First-principles data

monoclinic Ga5Ru3Sc2 in C2/c
functional: DFT (r2SCAN)
states at the Fermi level per eV per atom of its element (Sc 3d): 0.51
states at the Fermi level per eV per atom of its element (Ru 4d): 0.66
states at the Fermi level per eV per atom of its element (Ga 4s): 0.037
states at the Fermi level per eV per atom of its element (Ga 4p): 0.22

Ca3AuAl3Si2 in P-62m
functional: DFT (r2SCAN)
states at the Fermi level per eV per atom of its element (Ca 3d): 0.078
states at the Fermi level per eV per atom of its element (Au 5d): 0.073
states at the Fermi level per eV per atom of its element (Al 3p): 0.11
states at the Fermi level per eV per atom of its element (Si 3p): 0.088

Th3P4-type U3As4
functional: DFT (r2SCAN)
states at the Fermi level per eV per atom of its element (U 6d): 0.11
states at the Fermi level per eV per atom of its element (U 5f): 0.83
states at the Fermi level per eV per atom of its element (As 4s): 0.004
states at the Fermi level per eV per atom of its element (As 4p): 0.072

FeCoPt in P63/mmc
functional: DFT (r2SCAN)
states at the Fermi level per eV per atom of its element (Fe 3d): 0.15
states at the Fermi level per eV per atom of its element (Co 3d): 0.24
states at the Fermi level per eV per atom of its element (Pt 5d): 0.13

monoclinic Al2Ga5La5 in C2/m
functional: DFT (r2SCAN)
states at the Fermi level per eV per atom of its element (La 5d): 0.76
states at the Fermi level per eV per atom of its element (La 4f): 0.082
states at the Fermi level per eV per atom of its element (Ga 4s): 0.021
states at the Fermi level per eV per atom of its element (Ga 4p): 0.37
states at the Fermi level per eV per atom of its element (Al 3p): 0.23

tetragonal NiSiAsO in P4/nmm
functional: DFT (r2SCAN)
states at the Fermi level per eV per atom of its element (Ni 3d): 0.95
states at the Fermi level per eV per atom of its element (Si 3p): 0.13
states at the Fermi level per eV per atom of its element (As 4s): 0.012
states at the Fermi level per eV per atom of its element (As 4p): 0.68
states at the Fermi level per eV per atom of its element (O 2p): 0.048

Mg3Cu13 in P4mm
functional: DFT (r2SCAN)
states at the Fermi level per eV per atom of its element (Cu 3d): 0.074

orthorhombic MnTi3B4 in Pmmm
functional: DFT (r2SCAN)
states at the Fermi level per eV per atom of its element (Ti 3d): 0.35
states at the Fermi level per eV per atom of its element (Mn 3d): 0.71
states at the Fermi level per eV per atom of its element (B 2p): 0.057